Computed values

tetragonal HfNbPd in No. 129; DFT-r2SCAN; cell volume V (6 atoms) 108.6 Å³
orthorhombic Cu7PtAu in No. 44; PET-MAD-S 1.6 (machine-learned potential); conventional cell volume 229.4 Å³; number of atoms in the cell 18; volume per atom 12.75 Å³
Ba4Zn2AsP3 in Cm; PET-MAD-S 1.6+D3(BJ) (machine-learned potential); conventional cell volume (20 atoms) 564.9 Å³
MgBr2 in P-3m1; r²SCAN+rVV10; conventional cell volume 79.47 Å³; number of atoms in the cell 3; volume per atom 26.49 Å³
cubic Pt7Sn in No. 225; DFT (LDA); unit cell volume (32 atoms) 489.7 Å³
cubic rubidium aluminate in No. 227; DFT-PBEsol; conventional cell volume 520.5 Å³; number of formula units Z 8; volume per atom 16.27 Å³
K2PdH2 in I4/mmm; sX-LDA; conventional cell volume (Z = 2) 192.1 Å³
orthorhombic BaYGe in No. 62; DFT-r2SCAN; unit cell volume (12 atoms) 379.1 Å³
O3-NaRhO2; DFT (LDA); unit cell volume (hexagonal axes, Z = 3) 123.3 Å³
Sr6Ge2OS in P21/c; DFT-r2SCAN; conventional cell volume (Z = 2) 593.4 Å³
rock-salt cadmium sulfide in No. 225; CHGNet 0.3.0 (machine-learned potential); unit cell volume 166.7 Å³; number of formula units Z 4; volume per atom 20.84 Å³
monoclinic CoAsTe in No. 14; DFT-PBEsol; unit cell volume (12 atoms) 214.7 Å³
rhombohedral CsRb2SbF6 in No. 146; SevenNet-0 (machine-learned potential); unit cell volume (hexagonal axes) 686.0 Å³; number of formula units Z 3
ZrS in P63/mmc; GFN1-xTB (tight binding); cell volume (Z = 2) 79.48 Å³
monoclinic TlV2TeO8 in No. 12; DFT-r2SCAN; unit cell volume (Z = 2) 399.1 Å³
monoclinic Li3Zn2SbO6 in No. 12; DFT-r2SCAN; cell volume V 230.4 Å³; number of atoms in the cell 24